IBrCl2 in No. 2 was studied in PET-MAD-S 1.6+D3(BJ) (machine-learned potential), where its unit cell volume equals 257.3 Å³ and its number of atoms in the cell equals 8.

Ca8N5 in F-43m was studied in r2SCAN, where its unit cell volume (52 atoms) equals 1060 Å³.

Ta3Te2 in No. 139 was studied in HSE06+D3(BJ), where its cell volume (Z = 2) equals 205.5 Å³.

Within PET-MAD-S 1.6 (machine-learned potential), PtRh2ScB in No. 123 is found to have a unit cell volume (Z = 1) of 70.39 Å³ and a volume per atom of 14.08 Å³.